r2SCAN+U predicts that cadmium manganese oxide (Cd3MnO4) [I4/mmm, no. 139] has a K0 of 152 GPa.

r2SCAN meta-GGA gives zinc tin vanadium nitride (Zn5Sn3VN9) [P21, no. 4] a K0 of 156 GPa.

r2SCAN+rVV10 predicts that calcium gadolinium telluride (CaGd2Te4) [C2/m, no. 12] has a K0 of 31 GPa.

PET-OMAD-S (machine-learned potential) gives ordered Cd0.4Zn0.6S0.8Se0.2 [R3m, no. 160] a K0 of 65 GPa.

r2SCAN meta-GGA gives LaSbO4 (lanthanum orthoantimonate) [P21/c, no. 14] a K0 of 83 GPa.

r2SCAN meta-GGA gives Sc4Ga2Al5 intermetallic [P2/m, no. 10] a K0 of 86 GPa.

r2SCAN meta-GGA predicts that ordered Hg0.5Cd0.5Te [P3m1, no. 156] has a K0 of 40 GPa.

DFT (PBEsol) predicts that Al6P3AsSb2 [P3m1, no. 156] has a K0 of 69 GPa.

PET-OMAD-S (machine-learned potential) predicts that BaIn4Bi2 intermetallic [C2/m, no. 12] (remark: doubtful: it relaxed to a cell whose proportions differ from the given one's by over 8%) has a K0 of 33 GPa.

r2SCAN meta-GGA predicts that Ba2Ru3B5 [C2] has a K0 of 144 GPa.

r2SCAN meta-GGA gives Ta4Nb3Ni6 intermetallic [R-3m, no. 166] a K0 of 223 GPa.

r2SCAN meta-GGA predicts that V4Mo3Cr intermetallic [P4/mmm, no. 123] has a K0 of 194 GPa.

r2SCAN meta-GGA predicts that YbRu2Al10 intermetallic [Cmcm, no. 63] has a K0 of 119 GPa.

PET-OMAD-S (machine-learned potential) gives chalcopyrite silver aluminum telluride a K0 of 47 GPa.

r2SCAN meta-GGA gives calcium platinum germanide (CaPt4Ge2) [P42/mnm, no. 136] a K0 of 167 GPa.

HSE06 hybrid DFT predicts that Al4NAs2P [P3m1, no. 156] has a K0 of 93 GPa.

r2SCAN meta-GGA gives RbClO2 [Cmcm] a K0 of 20 GPa.

r2SCAN meta-GGA predicts that BaScSn intermetallic [P4/nmm, no. 129] has a K0 of 32 GPa.

r2SCAN meta-GGA gives V3BN [Cmcm, no. 63] a K0 of 247 GPa.

r2SCAN meta-GGA gives double perovskite Ba2YSbO6 [Fm-3m, no. 225] a K0 of 144 GPa.

HSE06 hybrid DFT predicts that ordered Cs0.5Na0.5MgSb [P-3m1, no. 164] has a K0 of 24 GPa.

DFT (PBE) predicts that jamesonite (Pb4FeSb6S14) has a K0 of 24 GPa.

r2SCAN meta-GGA gives MnPd6Cu2 intermetallic [C2/m, no. 12] a K0 of 169 GPa.

r2SCAN meta-GGA gives NaErSe2 [R-3m] a K0 of 44 GPa.